Calculations on LaY2In3 (P4/mmm) with PBEsol+SOC yield a N(E) within ~0.2 eV of EF of 0.540 states/eV per atom.

Calculations on Mn2AlGe (I4mm) with HSE06 (remark: doubtful: the average over energy may be far from the value at the Fermi level itself, and can even change the other way) yield a N(E) within ~0.2 eV of EF of 0.242 states/eV per atom.

With LDA, we obtain for LaIr2Ga2 (P4/nmm) a N(E) within ~0.2 eV of EF of 0.456 states/eV per atom.

With r2SCAN, we obtain for Ti4Mo (I4/m) (uniaxial strain ∥ [100]: +1%) a N(E) within ~0.2 eV of EF of 1.458 states/eV per atom, a strain energy per atom of -0.244 meV/atom and an applied uniaxial stress (σ > 0 for tension) of 0.359 GPa.

With WC, we obtain for BaNiSn2Ge (I4mm) a N(E) within ~0.2 eV of EF of 0.337 states/eV per atom.

Calculations on A15 Zr3Sn (Pm-3n) with HSE06 yield a N(E) within ~0.2 eV of EF of 1.130 states/eV per atom, a polycrystalline shear modulus in the Voigt-Reuss-Hill approximation of 39.04 GPa, a VRH Young's modulus of 104.5 GPa, a stiffness matrix element C11 of 190.3 GPa, a stiffness matrix element C12 of 66.68 GPa and a stiffness matrix element C44 of 28.45 GPa.

Calculations on HfNiSi4 (R-3m) with MS0 (remark: doubtful: the average over energy may be far from the value at the Fermi level itself, and can even change the other way) yield a N(E) within ~0.2 eV of EF of 0.295 states/eV per atom.

With BEEF-vdW, we obtain for MgHg3S2Se2 (R-3m) (in the unit cell of MgPb3S2Se2) a N(E) within ~0.2 eV of EF of 0.519 states/eV per atom.

Calculations on MoAs2 (C2/m) (+1.6% biaxial strain in (001), no Poisson relaxation) with SCAN+rVV10 yield a N(E) within ~0.2 eV of EF of 0.365 states/eV per atom.

Calculations on PdAu2Al6(001) (Immm) (t_film = 6.3 Å) with r2SCAN (remark: doubtful) yield a N(E) within ~0.2 eV of EF of 0.407 states/eV per atom.

Calculations on Cu3Zn (P63/mmc) with HSE06 yield a N(E) within ~0.2 eV of EF of 0.205 states/eV per atom.

Calculations on the (001) surface of Hf2NbC3 (I4/mmm) (20.4 Å film) with MVS yield a N(E) within ~0.2 eV of EF of 0.195 states/eV per atom.

Calculations on Hf3TaCN3 (P4/mmm) with PBEsol yield a N(E) within ~0.2 eV of EF of 0.301 states/eV per atom, a polycrystalline shear modulus in the Voigt-Reuss-Hill approximation of 185.3 GPa, a VRH Young's modulus of 459.5 GPa, a stiffness matrix element C11 of 543.9 GPa, a stiffness matrix element C12 of 250.9 GPa and a stiffness matrix element C13 of 104.9 GPa.

With M06-SX, we obtain for PtS (F-43m) a N(E) within ~0.2 eV of EF of 0.630 states/eV per atom and an average electron speed at the Fermi level of 8.753 10⁵ m/s.

Calculations on Cs2NaZnF6 (Fm-3m) (at 8 GPa) with HSE06 (remark: doubtful: the average over energy may be far from the value at the Fermi level itself, and can even change the other way) yield a N(E) within ~0.2 eV of EF of 0.807 states/eV per atom.

With WC, we obtain for CaSc2FeS6 (R-3) a N(E) within ~0.2 eV of EF of 0.538 states/eV per atom, a spin polarisation of the electronic states near the Fermi level of -89.60 % and a largest local magnetic moment (spin contribution) of 1.549 μ_B.